First-principles data

Compound; Space group; Case; Functional; Result
CuIn4SnS8; R3m; 119Sn Mössbauer spectrum; r2SCAN; "Sn isomer shift δ (vs. CaSnO3 or SnO2) 2.58 mm/s; QS(Sn) 0.05 mm/s; principal EFG component Vzz at the Sn site -0.59 ×10²¹ V/m²; EFG asymmetry parameter η at the Sn site 0.00"
MgAgInSn; Cm, #8; Sn-119 Moessbauer spectrometry; r2SCAN; "Sn isomer shift δ (vs. CaSnO3 or SnO2) 2.09 mm/s; QS(Sn) -0.65 mm/s; principal EFG component Vzz at the Sn site 7.33 ×10²¹ V/m²; EFG asymmetry parameter η at the Sn site 0.62"
LuNi4Sn; F-43m, #216; Sn-119 Moessbauer spectrometry; r2SCAN; "Sn isomer shift δ (vs. CaSnO3 or SnO2) 1.59 mm/s; QS(Sn) 0.00 mm/s"
La2Au3Al4Sn; P-4m2, #115; Sn-119 Moessbauer spectrometry; r2SCAN; "Sn isomer shift δ (vs. CaSnO3 or SnO2) 1.89 mm/s; QS(Sn) 1.48 mm/s; principal EFG component Vzz at the Sn site -17.9 ×10²¹ V/m²; EFG asymmetry parameter η at the Sn site 0.00"